Computed values

Formula, Symmetry, Functional, Result
La₈Ir₄Pd, C2/m, r²SCAN, unit cell volume (Z = 2) 818.0 Å³
LiSrP, P6̄m2, r²SCAN, unit cell volume (Z = 1) 67.53 Å³; volume per atom 22.51 Å³
In₂AlBAs₄, Amm2, r²SCAN0, unit cell volume (Z = 2) 361.1 Å³
Lu₂AlAs₃, P6̄m2, GGA-PBE, unit cell volume (Z = 1) 134.0 Å³; volume per atom 22.33 Å³
NbMoCN, R3m, optB86b-vdW, unit cell volume (hexagonal axes) 130.4 Å³; number of formula units Z 3
Cs₂SnCd₂Te₄, C2/m, PET-OMat-S (machine-learned potential), unit cell volume (Z = 2) 719.6 Å³
YGa₅N₆, P3̄m1, DFT-LDA, unit cell volume 121.2 Å³; number of formula units Z 1
Ag₃Cu₇, P4/mmm, r²SCAN+rVV10, unit cell volume 130.1 Å³; number of atoms in the cell 10
AuCdAlTe3, Cm, HISS, unit cell volume (Z = 2) 376.4 Å³
Co3Ni, P2/m, PET-OMat-S (machine-learned potential), unit cell volume (8 atoms) 86.30 Å³; volume per atom 10.79 Å³
InGaSSe, R3m, PBE+D3, unit cell volume (hexagonal axes) 311.5 Å³; number of atoms in the cell 12; volume per atom 25.96 Å³
Tl₂Te₃ (dithallium tritelluride), Cc, revTPSS, unit cell volume (Z = 4) 686.0 Å³; volume per atom 34.30 Å³